Calculated properties

KGeP (P3m1) by r2SCAN → volume of the conventional unit cell 75.70 Å³, number of formula units Z 1
N2Nb2O6TiZr (No. 2) by r2SCAN → unit cell volume 260.2 Å³, number of atoms in the cell 24, volume per atom 10.84 Å³
Cu2S2SeSn (No. 12) by PBEsol → unit cell volume (Z = 4) 454.0 Å³
CaZn2 (No. 74) by PET-OMat-S (machine-learned potential) → cell volume V 256.0 Å³, number of atoms in the cell 12, volume per atom 21.33 Å³